Computed values

According to r2SCAN meta-GGA, Fe<sub>2</sub>Mn<sub>13</sub> (space group P-1) has an elastic constant C<sub>45</sub> of -15.3 GPa, an elastic constant C<sub>46</sub> of -3.6 GPa and an elastic constant C<sub>56</sub> of 4.6 GPa.
At the r2SCAN+U level, BaCaO₉P₂V (space group P2₁/c, monoclinic) shows an elastic constant C<sub>44</sub> of 54.2 GPa, an elastic constant C<sub>55</sub> of 43.7 GPa, an elastic constant C<sub>66</sub> of 37.8 GPa, an elastic constant C<sub>15</sub> of 10.3 GPa, an elastic constant C<sub>25</sub> of 8.4 GPa and an elastic constant C<sub>35</sub> of 16.0 GPa.
According to r2SCAN meta-GGA, Au<sub>2</sub>MgSr<sub>8</sub> (space group C2/m) (remark: elastically unstable) has an elastic constant C<sub>11</sub> of 31.0 GPa, an elastic constant C<sub>12</sub> of 15.6 GPa, an elastic constant C<sub>13</sub> of 15.9 GPa, an elastic constant C<sub>22</sub> of 33.2 GPa, an elastic constant C<sub>23</sub> of 7.8 GPa and an elastic constant C<sub>33</sub> of 30.8 GPa.
According to r2SCAN+U, CuCr3O8 (space group C2/m) has an elastic constant C<sub>11</sub> of 129 GPa, an elastic constant C<sub>12</sub> of 63.8 GPa, an elastic constant C<sub>13</sub> of 27.8 GPa, an elastic constant C<sub>22</sub> of 230 GPa, an elastic constant C<sub>23</sub> of 58.6 GPa and an elastic constant C<sub>33</sub> of 86.7 GPa.
At the r2SCAN+U+rVV10 level, Al<sub>2</sub>Br<sub>8</sub>Ti (space group C2/c) shows an elastic constant C<sub>11</sub> of 24.7 GPa, an elastic constant C<sub>12</sub> of 9.6 GPa, an elastic constant C<sub>13</sub> of 8.9 GPa, an elastic constant C<sub>22</sub> of 17.3 GPa, an elastic constant C<sub>23</sub> of 6.3 GPa and an elastic constant C<sub>33</sub> of 24.4 GPa.
According to r2SCAN+rVV10, C<sub>18</sub>H<sub>28</sub>MnN<sub>6</sub>O<sub>2</sub>S<sub>2</sub> (space group P-1) has an elastic constant C<sub>24</sub> of -1.7 GPa, an elastic constant C<sub>25</sub> of -3.3 GPa, an elastic constant C<sub>26</sub> of 1.9 GPa, an elastic constant C<sub>34</sub> of -4.1 GPa, an elastic constant C<sub>35</sub> of -7.7 GPa and an elastic constant C<sub>36</sub> of 2.5 GPa.
According to r2SCAN meta-GGA, CaIrO<sub>8</sub>Zr<sub>2</sub> (space group Cmmm) has an elastic constant C<sub>11</sub> of 389 GPa, an elastic constant C<sub>12</sub> of 31.0 GPa, an elastic constant C<sub>13</sub> of 148 GPa, an elastic constant C<sub>22</sub> of 353 GPa, an elastic constant C<sub>23</sub> of 109 GPa and an elastic constant C<sub>33</sub> of 363 GPa.
According to r2SCAN+rVV10, AlSe<sub>3</sub>Y (space group Ama2) (remark: elastically unstable) has an elastic constant C<sub>44</sub> of -5.5 GPa, an elastic constant C<sub>55</sub> of 25.4 GPa and an elastic constant C<sub>66</sub> of 11.4 GPa.
At the r2SCAN+rVV10 level, KRbS<sub>4</sub>Sb<sub>2</sub> (space group C2) shows an elastic constant C<sub>44</sub> of 0.9 GPa, an elastic constant C<sub>55</sub> of 16.3 GPa, an elastic constant C<sub>66</sub> of 12.3 GPa, an elastic constant C<sub>15</sub> of -1.8 GPa, an elastic constant C<sub>25</sub> of 1.1 GPa and an elastic constant C<sub>35</sub> of -5.1 GPa.
According to r2SCAN meta-GGA, Zr3O3N2 (space group Cmc21) has an elastic constant C<sub>44</sub> of 88.0 GPa, an elastic constant C<sub>55</sub> of 88.2 GPa and an elastic constant C<sub>66</sub> of 32.7 GPa.
According to r2SCAN+rVV10, C<sub>12</sub>H<sub>18</sub>BaN<sub>8</sub>O<sub>10</sub> (space group C2) has an elastic constant C<sub>11</sub> of 49.1 GPa, an elastic constant C<sub>12</sub> of 22.1 GPa, an elastic constant C<sub>13</sub> of 29.2 GPa, an elastic constant C<sub>22</sub> of 32.5 GPa, an elastic constant C<sub>23</sub> of 21.1 GPa and an elastic constant C<sub>33</sub> of 38.0 GPa.
According to r2SCAN meta-GGA, As<sub>2</sub>NiPd<sub>2</sub> (space group Ibam) has an elastic constant C<sub>11</sub> of 197 GPa, an elastic constant C<sub>12</sub> of 104 GPa, an elastic constant C<sub>13</sub> of 95.2 GPa, an elastic constant C<sub>22</sub> of 223 GPa, an elastic constant C<sub>23</sub> of 88.3 GPa and an elastic constant C<sub>33</sub> of 258 GPa.